{"formula": "2-manganese tetraphosphide", "sg": "#2", "xc": "HSEsol", "calculated smallest direct gap [eV]": 1.71, "measured": "MnP4 (monoclinic 8-layer (8L), C2/c): band gap = 0.28 eV (single crystal, thermal gap, twice the resistivity activation energy, resistivity vs temperature)"}